formula, theory, remark, valence offset (film less substrate) [eV], conduction offset (film less substrate) [eV]
I-42d ZnGeP2(110) on I-42d ZnSiAs2(110), r²SCAN+rVV10 with HSE06 band edges, not checked against measurements, -0.25, -0.08
"tetragonal CuInSe2 (103)/chalcopyrite CuAlTe2 (103) junction, coincidence cell 2", HSE06 hybrid DFT, not checked against measurements, -0.31, -1.68
orthorhombic Sc2Te3 (001)/cubic BAs (110) junction, r²SCAN+rVV10 with HSE06 band edges, -, 0.55, -0.88
cubic Cs2TeBr6 (100)/tetragonal SrO2 (001) junction, r²SCAN+rVV10 with HSE06 band edges, -, 0.434, -1.83
tetragonal Ba2PbO4 (001)/SiC (100) (F-43m) junction, r²SCAN+rVV10 with HSE06 band edges, -, -1.26, -1.08
hexagonal WSe2 (0001)/tetragonal BaTiO3 (100) junction, r²SCAN+rVV10 with HSE06 band edges, -, 1.96, 0.09
orthorhombic BaSiN2 (010)/orthorhombic AlGaN2 (100) [wurtzite (11-20)] junction, r²SCAN+rVV10 with HSE06 band edges, -, 2.07, 1.82
Cm ScAl3N4(010) [wurtzite (11-20)] on F-43m ZnSe(110), r²SCAN+rVV10 with HSE06 band edges, -, -0.794, 1.90
tetragonal CuAlSe2 (110)/tetragonal ZnSiAs2 (110) junction, r²SCAN+rVV10 with HSE06 band edges, not checked against measurements, -0.64, -0.02
Pmc21 AlGaN2(100) [wurtzite (11-20)] on I41/amd HfSiO4(110), r²SCAN+rVV10 with HSE06 band edges, -, 2.24, -0.660
P4mm BaTiO3(110) on F-43m BAs(110), r²SCAN+rVV10 with HSE06 band edges, -, -3.46, -1.93
"zinc-blende AgI (110)/tetragonal HgCdTe2 (100) [zincblende (110)] junction, coincidence cell 4", r²SCAN+rVV10 with HSE06 band edges, this method missed its lab check, -0.28, 1.57
tetragonal AlGaAs2 (001) [zincblende (100)]/rhombohedral NaN3 (01-12) junction, r²SCAN+rVV10 with HSE06 band edges, -, 2.22, -1.26
tetragonal MnO2 (110)/tetragonal CuInS2 (101) junction, r²SCAN+rVV10 with HSE06 band edges, -, -0.870, -0.284
P4/nmm WO3(001) on P-43m Cu3VS4(100), r²SCAN+rVV10 with HSE06 band edges, -, -1.36, -1.69
P63mc GaN(10-10) on P213 RuSi(100), r²SCAN+rVV10 with HSE06 band edges, -, -1.54, 0.97